Calculated properties

- trigonal GaSbBr [P-3m1]: PBE+D3(BJ) unit-cell volume 157.7 Å³, number of atoms in the cell 6, volume per atom 26.29 Å³
- Ga4Te2SeS [R3m]: r2SCAN+rVV10 cell volume (hexagonal axes) 637.7 Å³, number of formula units Z 3
- trigonal Cd6Zn2Se5Te3 [P3m1]: r2SCAN0 unit cell volume 468.2 Å³, number of formula units Z 1
- tetragonal Pb3V2O7 [I4/mmm]: MACE-MPA-0 (machine-learned potential) volume of the unit cell (24 atoms) 327.4 Å³